Simulation summary

compound; space group; system; functional; remark; calculated energy gap [eV]
RbAg2F7; C2/c; -; HSE06; -; 3.0
C2H6N8O5; P-1; -; r²SCAN+rVV10; -; 3.8
Ca6PdPt5; Cmmm; -; r2SCAN; -; 0.0
monoclinic PbC₂O₄; C2/c; on the lattice of SnC2O4; HSE06; -; 4.4
orthorhombic Cs₂AuBi; Cmme; -; HSE06; -; 1.3
hexagonal BaPtPbH₂; P6₃/mmc; -; HSE06; -; 0.0
trigonal Ca₂Au₂AsP; P3m1; +1.8% shear strain between [0001] and [11-20]; HSE06; doubtful; 0.0
triclinic C₁₃H₉NO₄; P1̄; -; HSE06; -; 1.6